Sc₃AuC [P6̄, hexagonal] by DFT (r2SCAN) → L* 72, a* coordinate in CIELAB color space 3, b* 1, chroma C* 3
Sc₃RuPt₂Ge₃ [Amm2, orthorhombic] by DFT (r2SCAN) → L* 73, a* coordinate in CIELAB color space 2, b* -1, chroma C* 2
Th₂OsInPb [P2₁/m, monoclinic] by DFT (r2SCAN) → L* 79, a* coordinate in CIELAB color space 3, b* 3, chroma C* 4
Ba₂RhSb [Amm2, orthorhombic] by r2SCAN+rVV10 → L* 72, a* coordinate in CIELAB color space -1, b* 8, chroma C* 8